Task: estimate the AMSET without the carriers' screening of phonons (r2SCAN's bands fitted to HSE06's, with spin-orbit coupling) result for Ag2CdSiTe4 in I-42m (temperature: 600, bands: hse06, carriers: electrons, doping: 19).
Answer: polar optical phonon scattering rate of electrons in the pure crystal at 600 K 38.3 per ps and Seebeck coefficient calculated with AMSET at 600 K and an electron concentration of 10¹⁹ cm⁻³ -163 μV K⁻¹